[DFT (r2SCAN)] Y6PuO12 in R-3, No. 148: magnitude of the Pu spin magnetic moment with spin-orbit coupling = 1.87 Bohr magnetons, total spin magnetic moment with spin-orbit coupling = 1.87 μB per formula unit
[r2SCAN+rVV10] Pd3AuNb2Te12 in Pm, No. 6: mass density = 7.96 g/cm³, decomposition energy ΔEd (compound minus competing phases) = 55 meV/atom, atomisation energy per atom = 3.70 eV/atom, electronic density of states at the Fermi level N(EF) = 0.54 per eV per atom
[PET-OMAD-S (machine-learned potential)] LaCaCu2Ga2 in P-3m1, No. 164 (remark: doubtful: it relaxed to a cell whose proportions differ from the given one's by over 8%): bulk modulus B = 55 GPa
[hybrid DFT (HSE06)] NbSbP2O10 in P4mm, No. 99: calculated bandgap energy = 3.20 eV
[DFT (r2SCAN)] CaAlB3O7 in Cmme: high-frequency relative permittivity = 3.00, phonon contribution to the static permittivity = 8.14, refractive index (RI) = 1.73, Δn = 0.010, sub-bandgap reflectance = 0.072, electronic part of the polarisability (αel) = 9.73 Å³ per formula unit; vs measured: refractive index 1.717 (johachidolite, at 589 nm, single value)
[DFT (r2SCAN)] amorphous Mg0.7Hf0.3O1.3 on GaN (remark: a learned potential made the glass): density of the insulating layer = 5.46 g/cm³, relative permittivity of the insulating film at optical frequencies = 3.30
[DFT (PBEsol)] In4BiAs2 in P1, No. 1: calculated bandgap energy = 0.00 eV
[DFT (r2SCAN)] Zn3Ga in Pm-3m, No. 221: lightness in the CIE L*a*b* color space = 92, color coordinate a* = 3, CIELAB b* = -5, chroma in the CIE L*a*b* colour space = 5
[DFT (r2SCAN)] Sr2Pd4In5 in Fmmm, No. 69: shortest Pd–In bond length = 2.69 Å, shortest Sr–Pd bond length = 3.40 Å
[PBEsol + SOC] Nb3Te2 in I4/mmm, No. 139: ħω_p,a = 4.9 eV, c-axis plasma frequency = 1.6 eV
[r2SCAN+U] Rb2WClF6 in P1, No. 1: E_VBM − E_VBM(opposite spin) = 0.26 eV, energy separation between the spin-up and spin-down conduction band minima = 0.47 eV
[r2SCAN+U] NiGaF6 in R-3, No. 148, at 600 K: frequency ω at which the normalized cumulative κL of 100 nm grains reaches 50% = 93 cm^-1, frequency ω at which the normalized cumulative κL of 100 nm grains reaches 90% = 321 cm^-1
[r2SCAN+rVV10] La2PNSe4 in P2_1, No. 4: mean atomic volume = 23.4 Å³/atom
[hybrid DFT (HSE06)] Rb3NaCe2Te6 in C2/m, No. 12: calculated minimum direct band gap = 1.45 eV, calculated band gap with SOC = 1.14 eV, calculated Eg^dir (with SOC) = 1.14 eV
[r2SCAN + SOC] K2CeSb2S6 in C2/m: spin-splitting energy ΔE (VB) = 0.00 meV, k-linear spin-splitting coefficient of the valence band = 0.00 eV Å, spin-splitting energy ΔE (CB) = 0.00 meV, spin-splitting parameter α of the conduction band = 0.00 eV Å
[DFT (r2SCAN)] amorphous Si53Mg32Al15 oxide (remark: a learned potential made the glass): energy of formation per atom = -2.941 eV/atom